Crystal & Space group & Case & Method & Remark & Result \\
\hline
tetragonal AgH$_2$N & P$\bar{4}$2$_1$m & - & SevenNet-l3i5+D3(BJ) (machine-learned potential) & without LO-TO splitting & highest phonon wavenumber at q = 0 (without LO–TO splitting) 3447 cm-1 \\
triclinic AgAuBr$_2$F$_3$ & P$\bar{1}$ & - & r2SCAN shifted to the HSE06 gap & - & n$_∞$ 2.94; high-frequency relative permittivity 8.66; long-wavelength birefringence 1.763; birefringence Δn at 589 nm 2.236; direct-transition absorption onset at α = 1 × 10⁴ cm⁻¹ 1.55 eV; calculated onset energy in excess of the band gap E$_g$ 0.06 eV \\
tetragonal NaAgPdCl$_6$ & P4$_2$nm & - & r2SCAN & - & E$_{hull}$ 31 meV atom⁻¹; E$_{coh}$ 2.67 eV per atom; mass density 3.49 g/cm^3 \\
orthorhombic Pd$_8$AuIn$_2$ & Immm & - & HSE06 & - & calculated energy band gap 0.00 eV \\
TlInBi2O8 & C2/m & - & HSE06 & - & calculated energy band gap 1.50 eV \\
tetragonal TlAgMg$_2$S$_4$ & I$\bar{4}$2m & - & r2SCAN shifted to the HSE06 gap & - & calculated onset energy in excess of the band gap E$_g$ 0.02 eV; direct-transition absorption onset at α = 10 × 10⁴ cm⁻¹ 2.73 eV; direct optical absorption coefficient α at λ = 589 nm 1.9 per μm; maximum theoretical PV efficiency for a 0.5-micrometer-thick absorber (direct absorption only) 21.0 % \\
tetragonal Ca$_2$InO$_3$F & P4/nmm & - & r2SCAN & - & average volume per atom 14.5 Å3/atom \\
rhombohedral Rb$_3$CeY$_3$Se$_8$ & R$\bar{3}$m & - & r2SCAN+rVV10 & - & average volume per atom 32.1 Å3/atom \\
HfRuTe & F-43m & - & r2SCAN & - & elastic stiffness C11 249 GPa; elastic stiffness C12 111 GPa; elastic stiffness C44 65.1 GPa \\
cubic HfOS & P2$_1$3 & $\mathrm{H_{i}}$ & r2SCAN with HSE06 band edges & - & trap level E$_t$ − E$_v$ (+/-) 2.84 eV; trap depth E$_c$ − E$_t$ (+/-) 1.17 eV \\
monoclinic Pt$_3$CuGa & C2/c & - & r2SCAN & - & nearest-neighbour Pt–Cu distance 2.57 Å; nearest-neighbour Pt–Ga distance 2.58 Å \\
Zr2N2Po & P63/mmc & (0001) surface & the study of adsorption in HSE06 (starting from r2SCAN's structures) & - & DFT-HSE06 adsorption energy of atomic hydrogen -0.56 eV \\
CsBiGeS4 & P21/c & - & HSEsol & - & formation energy from the elements -0.73 eV per atom \\
Cs3Y(PO4)2 & P21 & - & HSE06 & - & calculated energy band gap 6.26 eV \\
TmRuGa3 & Pm-3m & - & r2SCAN & - & energy below which phonons contribute half of the electrical resistivity at 77 K 12 meV \\
tetragonal AgAlSe$_2$ & P4$_2$/m & - & r2SCAN+rVV10 & - & electron effective mass in the ab plane 0.73 m0; conduction-band effective mass along c 0.48 m0 \\
Pd8As2Se & C2/m & - & r2SCAN & - & interband ε$_2$ at 3 eV 13; interband ε$_2$ at 5 eV 5.9 \\
orthorhombic Ca$_3$Rh$_2$Zn$_9$ & Immm & - & r2SCAN & - & principal EFG component V$_{zz}$ at the Rh site -2.29 ×10²¹ V/m²; electric field gradient asymmetry η at the rhodium nucleus 0.13 \\
ZrIr2Cu & P4/mmm & - & r2SCAN & - & wavenumber of the lowest-lying optical phonon at the Brillouin zone centre (negative if imaginary) 116.8 cm-1; ab-plane electron-phonon resistivity at 300 K 19.40 micro-ohm cm; phonon contribution to the c-axis resistivity at 300 K 37.33 micro-ohm cm; dimensionless electron–phonon coupling λ$_{el}$-ph 0.377; mean free path l$_e$ of conduction electrons at 300 K 6.292 nm \\
orthorhombic CuAu$_3$Al$_2$ & Imma & - & r2SCAN & - & real part of the dielectric constant at a wavelength of 633 nm -14; absorptive part ε$_2$ of the complex permittivity for 633 nm light 21 \\
hexagonal ScAgGe & P$\bar{6}$2m & - & r2SCAN + spin-orbit coupling & The undoped crystal's own electrons and holes change the coefficient by 10 μV/K or more up to 10²⁰ per cm³ at 300 K, up to 10²¹ at 600 K and up to 10²¹ at 900 K, and the second set's often at heavier doping and lower temperature too. Those values, of which some even have their sign reversed, hang on the overlap, and on giving electrons and holes the same relaxation time. r2SCAN can close a real gap. HSE06 gives these bands no gap & intrinsic σ/τ along the a axis at 300 K 18 ×10¹⁸ per Ω m s; intrinsic σ/τ along the a axis at 600 K 21 ×10¹⁸ per Ω m s; intrinsic σ/τ along the a axis at 900 K 25 ×10¹⁸ per Ω m s; c-axis electrical conductivity per relaxation time σ/τ of the undoped material at 300 K 70 ×10¹⁸ per Ω m s; c-axis electrical conductivity per relaxation time σ/τ of the undoped material at 600 K 75 ×10¹⁸ per Ω m s; c-axis electrical conductivity per relaxation time σ/τ of the undoped material at 900 K 83 ×10¹⁸ per Ω m s \\
zirconium silicon selenide (001)/Si$_2$CN$_4$(100) & - & - & r2SCAN+rVV10 & - & minimum atom–atom distance between film and substrate 3.26 Å; interface dipole potential step ΔV 0.05 eV \\
hexagonal CaGdNi$_2$P$_2$ & P6$_3$/mmc & - & r2SCAN & - & magnetization 0.78 T; spin polarization ratio at the Fermi level 28 % \\
C15 ZrFe$_2$ & - & - & HSE06+D3 & - & stiffness matrix element C33 240 GPa; stiffness matrix element C44 81.3 GPa; stiffness matrix element C66 81.3 GPa \\
monoclinic K$_2$NpPuSe$_4$ & P2/m & - & r2SCAN+rVV10 shifted to the HSE06 gap & - & n$_∞$ 2.40; high-frequency relative permittivity 5.76; RI at 589 nm 2.64; long-wavelength birefringence 0.366; birefringence Δn at 589 nm 0.594; direct-transition absorption onset at α = 1 × 10⁴ cm⁻¹ 1.78 eV \\
NiAuO2(NO3) & C2 & - & r2SCAN+rVV10 & - & formation energy from the elements -0.46 eV per atom \\
non-crystalline As$_{37}$Ga$_8$Te$_{55}$ & - & - & r2SCAN+D3 & a learned potential made the glass & energy of formation 0.033 eV per atom \\
YMn2Al9 & P6/mmm & - & r2SCAN & - & average volume per atom 16.3 Å3/atom \\
LaPd6Sn & P4/mmm & - & r2SCAN & - & interband ε$_2$ at 0.5 eV 16; interband ε$_2$ at 0.75 eV 13; interband ε$_2$ at 1 eV 24; interband ε$_2$ at 1.25 eV 33; interband ε$_2$ at 1.5 eV 37; interband ε$_2$ at 2 eV 23 \\
monoclinic Na$_4$CoPoO$_6$ & P2/c & - & r2SCAN+U & - & size of the spin moment per cobalt atom with spin-orbit interaction included 2.62 μB; total spin magnetic moment with spin-orbit coupling 3.00 μB per formula unit \\
monoclinic Ca$_2$ZnMoO$_6$ & P2$_1$/c & - & r2SCAN shifted to the HSE06 gap & - & n$_∞$ 2.24; high-frequency relative permittivity 5.00; RI at 589 nm 2.34; long-wavelength birefringence 0.031; birefringence Δn at 589 nm 0.038; Abbe coefficient 16 \\
trigonal Pb$_4$AtBr$_7$ & P3m1 & - & r2SCAN+rVV10 & - & m*$_{DOS}$ (electrons) 0.66 m0; 300 K effective density of conduction-band states N$_C$ 1.4e+19 per cm³; energy separation to the next conduction band 0.12 eV; valence-band hole effective mass 4.4 m0; density-of-states mass m$_d$* for holes 7.6 m0; N$_v$ at 300 K 5.3e+20 per cm³ \\